DFT results

| compound | functional | remark | calculated electronic gap not counting tail states [eV] |
|---|---|---|---|
| a-Ga₁₄Ge₇Se₆₀Si₁₉ | HSE06 | a learned potential made the glass | 2.564 |